Computed values

| formula | symmetry | functional | band center ε_5s − E_VBM of occupied Sb states [eV] | electron occupation of the 5p subshell per antimony atom | band center ε_5p − E_VBM of occupied Sb states [eV] |
|---|---|---|---|---|---|
| cesium lithium actinium antimonide (CsLi2AcSb2) | P-3m1 | r2SCAN+rVV10 | -8.04 | 4.3 | -1.23 |